Simulation summary

We ran HSEsol on VGe2 [I4/mmm] and found that its unit cell volume is 83.41 Å³ and its number of formula units Z is 2.

We ran PBEsol on Mg₃SSe₂ [Immm, #71] and found that its conventional cell volume (12 atoms) is 230.8 Å³ and its volume per atom is 19.23 Å³.

When Zr₃Ta₅N₈ [Amm2, #38] is calculated with PBEsol, the cell volume (Z = 2) is 348.0 Å³.

We ran MACE-MPA-0 (machine-learned potential) on SnGeO₂ [R-3m, #166] and found that its volume of the unit cell (hexagonal axes) is 183.4 Å³ and its number of formula units Z is 3.

We ran r2SCAN on Gd₁₂Co₆Pb [Im-3, #204] and found that its cell volume V (Z = 2) is 949.6 Å³.

We ran r2SCAN on Zr₄Al₃ [P6/mmm, #191] and found that its cell volume (Z = 1) is 138.0 Å³ and its volume per atom is 19.72 Å³.

When Sr₂SnO₄ [Fddd, #70] is calculated with MACE-MPA-0 (machine-learned potential), the volume of the unit cell (56 atoms) is 1014 Å³.

We ran r2SCAN+rVV10 on RbU2Se5 [Immm] and found that its unit cell volume (Z = 2) is 453.3 Å³.

We ran PBE on SnAs₂S₅ [C2, #5] and found that its cell volume is 619.2 Å³ and its number of formula units Z is 2.

When SnCd4Se5 [I-4] is calculated with r2SCAN, the volume of the conventional unit cell is 610.8 Å³, the number of formula units Z is 2 and the volume per atom is 30.54 Å³.

We ran PBEsol on AlSb [P4₂/mnm, #136] and found that its unit cell volume (Z = 4) is 247.1 Å³.

We ran r2SCAN+rVV10 on WZ AlAs and found that its unit cell volume is 90.97 Å³ and its number of formula units Z is 2.

We ran r2SCAN+U on Li₅Ti₃O₈ [F222, #22] and found that its conventional cell volume is 570.9 Å³ and its number of atoms in the cell is 64.

We ran MS1 on Mg₂VO₃ [C2/m, #12] and found that its unit cell volume is 114.9 Å³, its number of formula units Z is 2 and its volume per atom is 9.579 Å³.

When Cd₂SiGeP₄ [I-4, #82] is calculated with PET-OMAD-S (machine-learned potential), the cell volume is 344.2 Å³, the number of formula units Z is 2 and the volume per atom is 21.51 Å³.

We ran PBE+U on Gd₃CrSb₅ [P6₃/mcm, #193] and found that its volume of the unit cell is 466.2 Å³ and its number of atoms in the cell is 18.

We ran PBEsol on NiPt₂PdSi₄ [Pm, #6] and found that its unit cell volume is 112.6 Å³, its number of atoms in the cell is 8 and its volume per atom is 14.07 Å³.

We ran PBE on TiZrO₄ [R-3m, #166] and found that its cell volume (hexagonal axes, 18 atoms) is 185.4 Å³ and its volume per atom is 10.30 Å³.

When Rb₂MgH₄ [Pnma, #62] is calculated with r2SCAN, the unit cell volume (28 atoms) is 572.6 Å³ and the volume per atom is 20.45 Å³.

When Co2FeSi [Fm-3m] is calculated with SevenNet-l3i5 (machine-learned potential), the cell volume V is 178.4 Å³ and the number of atoms in the cell is 16.

We ran r2SCAN on Fe₃SnGe₂ [P6/mmm, #191] and found that its volume of the unit cell is 94.02 Å³ and its number of atoms in the cell is 6.

When LiO2I [P42/ncm] is calculated with PBEsol+D3, the unit cell volume (Z = 4) is 214.4 Å³.

We ran PBEsol on BaSrTiS₄ [I4mm, #107] and found that its volume of the conventional unit cell is 331.7 Å³, its number of formula units Z is 2 and its volume per atom is 23.69 Å³.

We ran r2SCAN on Ti₅MoN₆ [P-3m1, #164] and found that its cell volume V (12 atoms) is 114.8 Å³ and its volume per atom is 9.570 Å³.